[r2SCAN+rVV10] fluorite-type SrCl2 (space group Fm-3m): vibrational entropy (50 K) = 12.9 J/(mol K), vibrational entropy (100 K) = 40.8 J/(mol K), vibrational entropy (200 K) = 83.7 J/(mol K), vibrational entropy (298 K) = 111.9 J/(mol K), vibrational entropy (600 K) = 162.9 J/(mol K), vibrational entropy (1000 K) = 201.0 J/(mol K) [experimental value: standard entropy 117 J/(mol K) (298 K)]
[r²SCAN] Ti2Pd3 (space group Cmcm): energy above hull = 0.0 meV/atom, cohesive energy = 4.95 eV/atom, states at Fermi level = 0.67 per eV per atom, unenhanced Sommerfeld coefficient = 7.90 mJ/(mol K²), density = 8.94 g/cm³
[r2SCAN, harmonic, at constant volume] sodium germanate (Na2GeO3) (space group No. 36): harmonic heat capacity at 298 K by r2SCAN = 117.6 J/(mol K)
[r²SCAN] Sc6PdSe2 (space group Pnma): energy above hull = 0.0 meV/atom, cohesive energy = 4.75 eV/atom, states at Fermi level = 0.83 per eV per atom, unenhanced Sommerfeld coefficient = 17.64 mJ/(mol K²), density = 4.72 g/cm³
[r²SCAN] Hf₅AuZn₄ (space group No. 123): energy above hull = 60 meV/atom, cohesive energy = 4.37 eV/atom, states at Fermi level = 0.48 per eV per atom, unenhanced Sommerfeld coefficient = 11.3 mJ/(mol K²), density = 12.48 g/cm³, formation energy with spin-orbit coupling = -0.270 eV/atom
[r²SCAN] VCrMnRu (space group No. 216): energy above hull = 10 meV/atom, cohesive energy = 4.63 eV/atom, states at Fermi level = 0.20 per eV per atom, unenhanced Sommerfeld coefficient = 1.88 mJ/(mol K²), density = 7.98 g/cm³
[r²SCAN] Pd₄Cu₃As (space group No. 139): energy above hull = 41 meV/atom, cohesive energy = 4.06 eV/atom, states at Fermi level = 0.35 per eV per atom, unenhanced Sommerfeld coefficient = 6.56 mJ/(mol K²), density = 10.5 g/cm³
[PBEsol+DMFT] Fe3Co3Mn2 (space group Fmmm): electronic heat capacity coefficient γ = 83.44 mJ/(mol K²)
[r²SCAN] dinickel germanide (Ni2Ge) (space group No. 164): energy above hull = 111 meV/atom, cohesive energy = 4.55 eV/atom, states at Fermi level = 0.56 per eV per atom, unenhanced Sommerfeld coefficient = 3.96 mJ/(mol K²), density = 8.93 g/cm³
[r²SCAN] HfZn₂Ge₂ (space group No. 63): energy above hull = 27 meV/atom, cohesive energy = 3.67 eV/atom, states at Fermi level = 0.26 per eV per atom, unenhanced Sommerfeld coefficient = 3.10 mJ/(mol K²), density = 9.25 g/cm³, formation energy with spin-orbit coupling = -0.260 eV/atom
[r²SCAN] Ca₃Pd₆Al₂ (space group No. 229): energy above hull = 11 meV/atom, cohesive energy = 4.26 eV/atom, states at Fermi level = 0.39 per eV per atom, unenhanced Sommerfeld coefficient = 10.1 mJ/(mol K²), density = 6.28 g/cm³
[PBEsol+DMFT] MoCo₄Cu (space group No. 97): electronic heat capacity coefficient γ = 51.828 mJ/(mol K²)